DFT results

LaAgAl<sub>3</sub> in I-4m2 / r²SCAN (remark: metallic, and in good metals electrons carry most of the heat) / bulk over shear modulus 1.65 / longitudinal sound speed 5.26 km/s / transverse sound speed 3.05 km/s / mean sound speed 3.38 km/s / Debye temperature 364 K / minimum lattice thermal conductivity 0.83 W/(m K)
CuTaO<sub>3</sub> in C2/m, temperature: 300 K / r²SCAN / median free path (heat carriers) 47 nm / median speed (heat carriers) 2.2 km/s / median lifetime (heat carriers) 21 ps
Nb3Ru4Zn in P4/mmm / r²SCAN / elastic constant (C11) 389 GPa / elastic constant (C12) 161 GPa / elastic constant (C13) 183 GPa / elastic constant (C33) 373 GPa / elastic constant (C44) 109 GPa / elastic constant (C66) 73.5 GPa
Fe<sub>4</sub>O<sub>3</sub>F<sub>5</sub> in Pc / r²SCAN+U shifted to the HSE06 gap / refractive index at long wavelengths 2.01 / electronic permittivity 4.03 / refractive index at 589 nm 2.28 / birefringence at long wavelengths 0.121 / birefringence at 589 nm 0.511 / onset of direct absorption at 1 per μm 1.62 eV
CaPd<sub>5</sub>Sb<sub>2</sub> in Immm / r²SCAN / permittivity at 633 nm (ε1) -5.5 / permittivity at 633 nm (ε2) 15
BaTa<sub>2</sub>O<sub>3</sub>(AsO<sub>4</sub>)<sub>2</sub> in R-3m, electrons / HSE06 with spin–orbit coupling / highest power factor over relaxation time (with a coefficient of at least 100 microvolt per K, 600 K) 10 ×10¹⁰ W/(m K² s)
TiNbFe<sub>4</sub>Sn<sub>2</sub> in P4/mmm, (201) slab / r²SCAN / surface energy 1.9 J/m2
defect chalcopyrite ZnAl<sub>2</sub>Se<sub>4</sub>(100)/cubic RbBr(100) stack / r²SCAN+rVV10 / work of separation 0.14 J/m² / shortest distance across 3.42 Å / interface dipole 0.15 eV